Simulation summary

When HfSn2SiO8 (space group Pmmn) is calculated with SevenNet-0 (machine-learned potential), the volume of the unit cell (24 atoms) is 272.9 Å³ and the volume per atom is 11.37 Å³.

We ran r2SCAN+rVV10 on Ca4Th3Sn2As8 (space group R-3m) and found that its cell volume V (hexagonal axes) is 1368 Å³ and its number of atoms in the cell is 51.

We ran r2SCANh on the Nb-Fe-Pt-Sn compound Nb$_2$FePtSn$_2$ (space group I$\bar{4}$2d) and found that its volume of the unit cell (24 atoms) is 448.8 Å³.

When Bi2Ge3Te6 (space group R-3m) is calculated with r2SCAN+rVV10, the unit-cell volume (hexagonal axes, Z = 3) is 995.3 Å³.

We ran PBEsol on K (space group Im-3m) (remark: doubtful) and found that its cell volume V is 136.5 Å³ and its number of atoms in the cell is 2.

When CN$_3$NbTaW$_2$ (space group P4mm) is calculated with PET-OMAD-S (machine-learned potential), the unit cell volume (Z = 1) is 83.20 Å³.

When MnB3 (space group C2/m) is calculated with r2SCAN, the unit cell volume (Z = 4) is 121.3 Å³.

When manganese vanadium boride (MnV$_2$B$_4$) (space group Immm) is calculated with PBEsol, the volume of the conventional unit cell (14 atoms) is 114.7 Å³.

When Pd3Te4 (space group R-3m) is calculated with r2SCAN+rVV10, the volume of the conventional unit cell (hexagonal axes, 21 atoms) is 488.5 Å³.

When SnGeO4 (space group P21/c) is calculated with rigid-ion Morse (force field), the cell volume is 119.9 Å³ and the number of formula units Z is 2.

We ran PET-OMat-S (machine-learned potential) on Hf2Zn2Sn (space group Cmmm) and found that its cell volume (10 atoms) is 188.0 Å³ and its volume per atom is 18.80 Å³.

We ran SCAN on rutile tungsten dioxide (space group P4$_2$/mnm) and found that its unit cell volume is 65.47 Å³ and its number of formula units Z is 2.

When magnesium beryllium nitride (Mg$_2$BeN$_2$) (space group I4/mmm) is calculated with r2SCAN, the unit cell volume (Z = 2) is 106.3 Å³.

When CGeSi$_2$ (space group Cm) is calculated with PET-OMat-S (machine-learned potential), the cell volume V (Z = 4) is 242.7 Å³.

When the Au-Ag-Sn compound Au$_2$Ag$_4$Sn$_3$ (space group P$\bar{1}$) is calculated with PET-OMAD-S (machine-learned potential), the volume of the conventional unit cell is 176.6 Å³, the number of formula units Z is 1 and the volume per atom is 19.62 Å³.

When europium tin chloride (Eu$_2$SnCl$_6$) (space group Immm) is calculated with r2SCAN+rVV10, the unit cell volume is 488.3 Å³ and the number of formula units Z is 2.

When SrInSn (space group Pnma) is calculated with PBEsol, the cell volume is 353.2 Å³ and the number of atoms in the cell is 12.

When the La-Ga compound LaGa$_2$ (space group P6/mmm) is calculated with PBE, the volume of the unit cell (Z = 1) is 72.78 Å³ and the volume per atom is 24.26 Å³.

When 2H-tin disulfide (space group P$\bar{3}$m1) is calculated with r2SCAN+D3(BJ), the conventional cell volume (3 atoms) is 68.84 Å³.

When As$_3$Ga$_7$P$_4$ (space group R3m) is calculated with PBE, the unit cell volume (hexagonal axes) is 926.8 Å³ and the number of formula units Z is 3.

We ran r2SCAN+rVV10 on cesium silver zirconium telluride (Cs$_2$Ag$_2$ZrTe$_4$) (space group C222) and found that its unit cell volume is 651.4 Å³ and its number of formula units Z is 2.

We ran PBEsol on the Sr-Pd compound SrPd$_5$ (space group P6/mmm) and found that its cell volume is 108.7 Å³, its number of formula units Z is 1 and its volume per atom is 18.12 Å³.

We ran HSE06 on Ni5Ta4O15 (space group P-3) and found that its unit cell volume (48 atoms) is 515.0 Å³ and its volume per atom is 10.73 Å³.

We ran r2SCAN+rVV10 on cadmium indium sulfide (CdIn$_2$S$_4$) (space group Fd$\bar{3}$m) and found that its cell volume V (Z = 8) is 1285 Å³.